Computed values

H1 Li1 Se1 in Ama2 was studied in optPBE-vdW, where its lowest optical phonon at the zone centre (negative if imaginary) equals 80.34 cm⁻¹.
Within DFT (r2SCAN), Al1 Pt1 Ru1 Zn1 in F-43m is found to have an elastic constant (C11) of 338 GPa, an elastic constant (C12) of 154 GPa and an elastic constant (C44) of 122 GPa.
Cd1 Mg2 Se4 Zn1 in Cm (+2% equibiaxial strain in (010)) was studied in DFT (r2SCAN), where its lattice constant a equals 14.20 Å, its lattice constant b equals 4.115 Å, its lattice constant c equals 7.394 Å, its density equals 4.234 g/cm³, its mean distance to the nearest neighbour equals 2.544 Å and its shortest distance from Se to its first shell of neighbours equals 2.484 Å.
Within DFT (r2SCAN), Cd1 Ge2 Na4 Se6 in C2 is found to have a hole mass (along b) of 2.0 m_e, a hole mass (at 9° from [10−1]) of 2.8 m_e and a hole mass (at 3° from [101]) of 3.0 m_e.
Within r2SCAN+rVV10, Cmce KO(110) covered by Fm-3m Al(100), coincidence cell 4 is found to have a shortest distance across of 1.71 Å and an interface dipole of 3.30 eV.
Cl8 Cu2 Rb1 Sn1 in P-1 was studied in r2SCAN+rVV10, where its energy of formation equals -1.21 eV per atom.
P4 Pd4 Ti3 in Pm was studied in DFT (r2SCAN), where its resistivity times mean free path along worst axis equals 132 ×10⁻¹⁶ Ω m².
the (11-21) Mg2 O4 Si1 surface in P-3m1 was studied in DFT (r2SCAN), where its surface energy equals 1.45 J/m².